Computed values

r²SCAN+rVV10 predicts that GaFrS2 in C2/c, No. 15 has a volume of the conventional unit cell of 500.7 Å³ and a number of formula units Z of 4.